Compound  Symmetry  Method  Result
Ca3Co5O10  C2/m  r2SCAN+U  unit cell volume (36 atoms) 385.6 Å³
PbCdSTe  R3m, No. 160  r²SCAN  unit cell volume (hexagonal axes, Z = 3) 326.2 Å³
MgIn₄Bi₂  Cmmm, No. 65  r2SCAN+rVV10  unit cell volume 392.3 Å³; number of atoms in the cell 14
ordered Hg₀.₅Cd₀.₅O  R3̄m, No. 166  r²SCAN  unit cell volume (hexagonal axes, 12 atoms) 197.2 Å³